Calculated properties

r2SCAN+rVV10 run on amorphous Hf₁₉.₉Zr₁₆.₉O₄₂.₃N₂₀.₉ (remark: a learned potential made the glass; this method failed its lab check; its conductivities tend to be low) finished: κAF(300 K) = 0.849 W/mK, heat diffusivity at 300 K = 0.348 mm²/s
r2SCAN+rVV10 run on amorphous Al-La-Ti-O (cation ratio Al:La:Ti = 73:16:11) (remark: a learned potential made the glass; this method failed its lab check; its conductivities tend to be low) finished: κAF(300 K) = 1.12 W/mK, heat diffusivity at 300 K = 0.465 mm²/s
r2SCAN+rVV10 run on amorphous germanium-silicon-tellurium (23 at.% Ge, 37 at.% Si and 40 at.% Te) (remark: a learned potential made the glass; this method failed its lab check; its conductivities tend to be low) finished: κAF(300 K) = 0.158 W/mK, heat diffusivity at 300 K = 0.123 mm²/s
r2SCAN+rVV10 run on amorphous Si₂₆.₈Al₆.₆Ca₅.₄O₄₅.₉N₁₅.₃ (remark: a learned potential made the glass; this method failed its lab check; its conductivities tend to be low) finished: κAF(300 K) = 0.964 W/mK, heat diffusivity at 300 K = 0.492 mm²/s